{"compound": "lanthanum platinum copper germanide LaPtCuGe2", "space_group": "I-4m2", "method": "DFT-r2SCAN", "interband ε2 (3 eV)": 11, "interband ε2 (5 eV)": 8.9}
{"compound": "silver thorium fluoride Ag2ThF6", "space_group": "Immm", "method": "DFT-r2SCAN", "electron effective mass [electron masses]": 0.58}
{"compound": "Cs2AlTe3O12", "space_group": "R-3m", "method": "DFT-r2SCAN", "mean Bader charge (Cs) [e]": 0.91, "mean Bader charge (Al) [e]": 2.61, "mean Bader charge (Te) [e]": 3.50, "mean Bader charge (O) [e]": -1.24}
{"compound": "La4BiSb2Se", "space_group": "P2/m", "method": "r²SCAN+rVV10", "remark": "metallic, and in good metals electrons carry most of the heat", "bulk over shear modulus": 1.76, "longitudinal sound speed [km/s]": 3.95, "transverse sound speed [km/s]": 2.25, "mean sound speed [km/s]": 2.50, "Debye temperature [K]": 231, "minimum lattice thermal conductivity [W/(m K)]": 0.45}
{"compound": "calcium scandium titanium oxide CaSc2TiO6", "space_group": "R3", "system": "Nb(Ti)", "method": "r²SCAN with HSE06 band edges", "remark": "further charges may be stable", "emission width at 300 K (hole capture at charge 0) [eV]": 0.66}
{"compound": "terbium rhodium boride TbRh3B2", "space_group": "P6/mmm", "method": "DFT-r2SCAN", "interband ε2 (3 eV)": 13, "interband ε2 (5 eV)": 8.2}
{"compound": "calcium ferrite-type strontium scandate", "system": "Vac(Sc), on the 4c site with fractional coordinates (0.07, 0.25, 0.39)", "method": "DFT-HSE06", "remark": "further charges may be stable", "transition level above valence band (+1/-1) [eV]": 1.11, "transition level below conduction band (+1/-1) [eV]": 4.04, "transition level above valence band (-1/-2) [eV]": 1.27, "transition level below conduction band (-1/-2) [eV]": 3.88, "transition level above valence band (-2/-3) [eV]": 1.71, "transition level below conduction band (-2/-3) [eV]": 3.45}
{"compound": "mullite-type Bi2Al4O9", "system": "As(O) (site 3 of 4), 1 in every 18 substituted", "method": "DD-r²SCANH", "calculated widest gap near the Fermi level [eV]": 2.457, "calculated gap between filled and empty levels [eV]": 2.457, "net spin moment of the cell [μB]": 1, "largest spin moment on one atom [μB]": 0.446}
{"compound": "lithium calcium oxide LiCa26O27", "space_group": "Fm-3m", "method": "DFT-r2SCAN", "shear modulus [GPa]": 74, "Young's modulus [GPa]": 183}
{"compound": "Ti-Nb-Fe-Sn compound Ti3NbFe8Sn4", "space_group": "Pm-3m", "method": "DFT-r2SCAN", "density [g/cm³]": 8.26, "energy above competing phases [meV/atom]": 60, "cohesive energy [eV/atom]": 4.53, "states at Fermi level [per eV per atom]": 0.43}
{"compound": "rubidium potassium neptunium oxide RbK4Np3O12", "space_group": "I4/mmm", "method": "r²SCAN+U", "formation energy [eV per atom]": -2.60}
{"compound": "tolbachite (copper(II) chloride)", "space_group": "C2/m", "method": "r²SCAN+rVV10 shifted to the HSE06 gap", "refractive index at long wavelengths": 2.05, "electronic permittivity": 4.19, "refractive index at 589 nm": 2.20, "birefringence at long wavelengths": 0.571, "birefringence at 589 nm": 0.815, "Abbe number": 6.0}
{"compound": "ordered Hf0.25Zr0.75O2", "space_group": "P1", "method": "DFT-r2SCAN", "remark": "signs depend on the cell's orientation", "Pockels coefficient (r11) [pm/V]": -0.26, "Pockels coefficient (r13) [pm/V]": 0.20, "Pockels coefficient (r63) [pm/V]": -0.15, "Pockels coefficient (r62) [pm/V]": 0.14, "Pockels coefficient (r21) [pm/V]": -0.13, "Pockels coefficient (r51) [pm/V]": 0.13}
{"compound": "tantalum antimonide Ta3Sb", "space_group": "Pm-3n", "system": "conduction electrons", "method": "r²SCAN with spin–orbit coupling", "remark": "The undoped crystal's own electrons and holes change the coefficient by 10 μV/K or more up to 10²¹ per cm³ at 300 K, up to 10²¹ at 600 K and up to 10²¹ at 900 K, and the second set's often at heavier doping and lower temperature too. Those values, of which some even have their sign reversed, hang on the overlap, and on giving electrons and holes the same relaxation time. HSE06 gives these bands no gap", "Seebeck coefficient at 300 K (doping 1e+18 per cm³) [μV/K]": 6, "Seebeck coefficient at 300 K (doping 1e+19 per cm³) [μV/K]": 5, "Seebeck coefficient at 300 K (doping 1e+20 per cm³) [μV/K]": 4, "Seebeck coefficient at 300 K (doping 1e+21 per cm³) [μV/K]": -12}
{"compound": "W-Co-Pt compound WCo6Pt", "space_group": "Amm2", "method": "DFT-r2SCAN", "formation energy [eV per atom]": 0.12}
{"compound": "lutetium scandium selenide LuScSe2", "space_group": "P4/mmm", "method": "DFT-r2SCAN", "resistivity times mean free path, ρλ (in the basal plane) [10⁻¹⁶ Ω m²]": 9.717, "resistivity times mean free path, ρλ (along c) [10⁻¹⁶ Ω m²]": 9.826}
{"compound": "copper niobium oxide CuNbO3", "space_group": "C2/m", "method": "r²SCAN shifted to the HSE06 gap", "refractive index at long wavelengths": 2.33, "electronic permittivity": 5.41, "refractive index at 589 nm": 2.60, "birefringence at long wavelengths": 0.218, "birefringence at 589 nm": 0.296, "onset of direct absorption at 1 per μm [eV]": 2.25}
{"compound": "Ba3Ca", "system": "(110) film, about 14 Å thick, with Eu for the outermost Ba", "method": "DFT-HSE06", "magnetic moment [μB per atom]": 2.83}
{"compound": "scandium nickel iridium germanide Sc2Ni3IrGe4", "space_group": "P-4m2", "method": "DFT-r2SCAN", "reflectance (450 nm) [%]": 50, "reflectance (550 nm) [%]": 50, "reflectance (633 nm) [%]": 51, "reflectance (650 nm) [%]": 51}
{"compound": "silver palladium gallium fluoride AgPdGaF6", "space_group": "P4_2nm", "method": "r²SCAN shifted to the HSE06 gap", "refractive index at 589 nm (across c)": 1.78, "refractive index at 589 nm (along c)": 1.83}
{"compound": "Mo-Ni-Al compound MoNiAl2", "space_group": "Fm-3m", "system": "biaxially strained by +3% in the (001) plane, cell otherwise fixed", "method": "DFT (LDA)", "remark": "without LO-TO splitting", "highest zone-center phonon [cm⁻¹]": 306}
{"compound": "half-Heusler YNiBi", "method": "HSE06 with spin–orbit coupling", "undoped carriers of each sign (300 K) [per cm³]": 1e+18, "undoped carriers of each sign (600 K) [per cm³]": 1.3e+19, "undoped carriers of each sign (900 K) [per cm³]": 3.8e+19}
{"compound": "Gd-Ru-Ga compound Gd2RuGa6", "space_group": "Fm-3m", "method": "DFT-r2SCAN", "nearest neighbours (Ru–Ga) [Å]": 2.49, "nearest neighbours (Gd–Ga) [Å]": 3.11}
{"compound": "AgAlP2S6", "space_group": "C2", "method": "r²SCAN+rVV10", "elastic constant (C11) [GPa]": 124, "elastic constant (C12) [GPa]": 45.3, "elastic constant (C13) [GPa]": 5.5, "elastic constant (C22) [GPa]": 125, "elastic constant (C23) [GPa]": 6.5, "elastic constant (C33) [GPa]": 35.8}